{"compound": "IrY5Se4", "space_group": "I4/mmm", "method": "r²SCAN", "unit cell volume [Å³]": 481.2, "number of formula units Z": 2}
{"compound": "YLuZr2Co2Ni2Al2", "space_group": "Pmm2", "method": "MACE-MPA-0 (machine-learned potential)", "unit cell volume [Å³]": 171.4, "number of atoms in the cell": 10}
{"compound": "Al2Pt2Y", "space_group": "P4/nmm", "method": "r²SCAN", "unit cell volume [Å³]": 181.7, "number of formula units Z": 2, "volume per atom [Å³]": 18.17}
{"compound": "TaNb3As4O4", "space_group": "Cm", "method": "r²SCAN", "unit cell volume [Å³]": 482.8, "number of formula units Z": 2, "volume per atom [Å³]": 20.12}
{"compound": "Ni2PdPtSi4", "space_group": "Pm", "method": "r²SCAN", "unit cell volume [Å³]": 107.7, "number of atoms in the cell": 8}
{"compound": "germanium dichloride (GeCl2)", "space_group": "P-3m1", "method": "LDA", "unit cell volume (3 atoms) [Å³]": 70.16}
{"compound": "Al2InScN4", "space_group": "Pm", "method": "GGA-PBEsol", "unit cell volume [Å³]": 100.6, "number of atoms in the cell": 8}
{"compound": "NiPtPdCu", "space_group": "F-43m", "method": "PET-OMat-S (machine-learned potential)", "unit cell volume [Å³]": 215.5, "number of atoms in the cell": 16}
{"compound": "PtCu", "space_group": "P-6m2", "method": "PET-OMAD-S (machine-learned potential)", "unit cell volume [Å³]": 26.81, "number of formula units Z": 1, "volume per atom [Å³]": 13.40}
{"compound": "TlSbF4", "space_group": "C2", "method": "GGA-PBEsol", "remark": "doubtful: it relaxed to a cell whose proportions differ from the given one's by over 8%", "unit cell volume [Å³]": 233.9, "number of atoms in the cell": 12}
{"compound": "RbHg4As3", "space_group": "P4/mmm", "method": "GGA-PBE", "unit cell volume (8 atoms) [Å³]": 220.9, "volume per atom [Å³]": 27.61}
{"compound": "MgCd2Zn3Te6", "space_group": "Pmm2", "method": "GGA-PBEsol", "unit cell volume (12 atoms) [Å³]": 369.5}
{"compound": "potassium perchlorate (KClO4)", "space_group": "Cmcm", "method": "GGA-PBE", "unit cell volume [Å³]": 449.0, "number of formula units Z": 4}
{"compound": "Co2Mo", "space_group": "Cmcm", "method": "GGA-PBEsol", "unit cell volume (12 atoms) [Å³]": 139.6, "volume per atom [Å³]": 11.63}
{"compound": "BiInCs2I6", "space_group": "R3", "method": "GGA-PBEsol", "unit cell volume (hexagonal axes, 30 atoms) [Å³]": 1409, "volume per atom [Å³]": 46.98}
{"compound": "Co2Ti5", "space_group": "C2/c", "method": "r²SCAN", "unit cell volume [Å³]": 427.0, "number of formula units Z": 4, "volume per atom [Å³]": 15.25}